First-principles data

Crystal	Symmetry	System	Method	Remark	Result
Ba2Zn2Sb2O	#194	evaluated at temperature T = 300 K	r2SCAN+rVV10	-	frequency below which heat is carried in 100 nm grains (50%) 60 cm-1; frequency below which heat is carried in 100 nm grains (90%) 118 cm-1
Co2ZnAl	#123	-	r²SCAN	-	states at the Fermi level per eV per atom of its element (Co 3d) 0.68; states at the Fermi level per eV per atom of its element (Zn 3d) 0.025; states at the Fermi level per eV per atom of its element (Al 3p) 0.14
cubic InTe(100)/cubic RuSi(100)	-	-	r2SCAN+rVV10	this method failed a lab check: work of separation	work of separation 1.61 J/m²
VF2Cl2	#13	at 4.5 GPa	HSE06+D3(BJ)	-	lowest optical phonon at the zone centre (negative if imaginary) 88.68 cm⁻¹
BaPd4Bi2	#136	In incorporated on the Bi sublattice, substituted fraction x = 1/8	MACE-MPA-0 (machine-learned potential)	-	substitution energy -0.3 eV
ordered Hf1.5Ti0.5Rh	#99	-	r²SCAN	-	elastic constant (C11) 236 GPa; elastic constant (C12) 125 GPa; elastic constant (C13) 126 GPa; elastic constant (C33) 211 GPa; elastic constant (C44) 80.8 GPa; elastic constant (C66) 71.0 GPa
RbAg2SbS4	#154	121Sb Mössbauer resonance	r2SCAN+rVV10	-	isomer shift against InSb (Sb) 2.06 mm/s; quadrupole coupling (Sb) -0.46 mm/s; field gradient Vzz (Sb) 1.05 ×10²¹ V/m²; field gradient's asymmetry (Sb) 0.28
Al2SiO5	Imm2	-	r²SCAN	-	electronic permittivity by r2SCAN 2.90
IrB3	#194	(11-20) surface, 7.3 Å thick film	r²SCAN	-	surface energy 2.0 J/m²
Sr2MgSe3	P-3m1	on the lattice of Sr2MgS3	HSE	-	mean distance to the nearest neighbour 2.843 Å; mean distance from the Se site to its 6 nearest neighbours 2.885 Å
CaBi	#194	-	r2SCAN+rVV10	-	bulk modulus 38 GPa
SrPdO3	#186	-	r²SCAN	-	bulk over shear modulus 3.59; longitudinal sound speed 4.12 km/s; transverse sound speed 1.86 km/s; mean sound speed 2.09 km/s; Debye temperature 259 K; minimum lattice thermal conductivity 0.75 W/(m K)
Ba3BAsS7	#62	-	r2SCAN+rVV10 shifted to the HSE06 gap	-	refractive index at long wavelengths 2.21; electronic permittivity 4.89; refractive index at 589 nm 2.31; birefringence at long wavelengths 0.098; birefringence at 589 nm 0.127; onset of direct absorption at 1 per μm 2.94 eV
UNi2Ru	#123	99Ru Mössbauer resonance	r²SCAN	-	isomer shift against Ru metal (Ru) -0.08 mm/s; quadrupole coupling (Ru) -1.03 mm/s; field gradient Vzz (Ru) -13.3 ×10²¹ V/m²; field gradient's asymmetry (Ru) 0.00
β-Ga2O3	C2/m	interstitial Cl	r2SCAN with HSE06 band edges	-	zero phonon line (hole capture at charge -1) 2.38 eV; relaxation energy (hole capture at charge -1) 1.22 eV; mean phonon energy (hole capture at charge -1) 41 meV; lower bound on the Huang Rhys factor (hole capture at charge -1) 29.4; classical barrier to nonradiative capture (hole capture at charge -1) 0.28 eV; emission peak if radiative (hole capture at charge -1) 1.16 eV
BaAuAs	#194	(10-10) surface, AuAs termination above 2 Ba	r2SCAN+rVV10	-	outer atoms move out from slab middle (Au) -0.16 Å; outer atoms move out from slab middle (As) -0.22 Å
ordered BaSe0.25S0.75	#10	-	r2SCAN+rVV10 shifted to the HSE06 gap	-	refractive index at long wavelengths 2.16; electronic permittivity 4.67; refractive index at 589 nm 2.27; birefringence at long wavelengths 0.081; birefringence at 589 nm 0.131; onset of direct absorption at 1 per μm 2.97 eV
Ca2PdPtH6	#225	-	r²SCAN	-	formation energy -0.6 eV per atom
CsNaGe2Cl6	#15	-	r2SCAN+rVV10	-	volume 30 Å³ per atom
Ca2Au6Sn	#164	-	r²SCAN	-	states at the Fermi level 0.30 per eV per atom
Cs2PtAu2	Cmce	-	r2SCAN+rVV10	-	shear modulus 19 GPa; Young's modulus 49 GPa
CaIn2Te4	I422	-	r2SCAN+rVV10 shifted to the HSE06 gap	-	theoretical onset above band gap 0.79 eV; onset of direct absorption at 10 per μm 2.47 eV; direct absorption at 589 nm 0.76 per μm; efficiency of an ideal solar cell 0.5 μm thick by direct absorption 12.5 %
K2CeSe3	C2/m	-	r2SCAN+rVV10	-	hole mass (along a) 3.2 m_e; hole mass (along b) 3.8 m_e; hole mass (normal to the ab plane) 11 m_e
In0.1875Al0.8125As0.25Sb0.75–AlxGa1−xSb (x = 0.9375) heterointerface, strained to GaSb (110)	-	-	HSE06+SOC	-	hole barrier from the first layer into the second -0.106 eV; theoretical first layer's gap 1.466 eV; theoretical second layer's gap 1.399 eV
barium samarium niobate	#225	-	HSE	4f levels left out	theoretical band gap 4.5 eV
SrCaAu2	Amm2	-	r²SCAN	-	density 7.915 g/cm³; mean distance to the nearest neighbour 3.043 Å; lattice constant a 4.619 Å; lattice constant b 4.177 Å; lattice constant c 11.34 Å; mean distance from the Au site to its first shell of neighbours 3.101 Å
SrMgAg4Sn2	#166	-	r²SCAN	-	reflectance (450 nm) 56 %; reflectance (550 nm) 58 %; reflectance (633 nm) 56 %; reflectance (650 nm) 56 %
Mg8Rh2Au	#12	-	r²SCAN	-	permittivity at 633 nm (ε1) -5.9; permittivity at 633 nm (ε2) 16
NbCo3Si4	#146	-	HSE	-	lowest optical phonon at the zone centre (negative if imaginary) 59.33 cm⁻¹
LiZrSe2	#227	-	r²SCAN	-	width of the clear window above the lowest plasmon 0.74 eV; width of the hyperbolic range of photon energy 0.00 eV; chroma C* 16; lightness L* 52; redness a* -10; yellowness b* -12
LiCo(SO4)F	P-1	-	r2SCAN+U shifted to the HSE06 gap	-	refractive index at long wavelengths 1.61; electronic permittivity 2.61; refractive index at 589 nm 1.63; birefringence at long wavelengths 0.018; birefringence at 589 nm 0.019; Abbe number 69
Sr2TeCl2	R-3m	-	r2SCAN+rVV10	-	mean electron effective mass 0.57 electron masses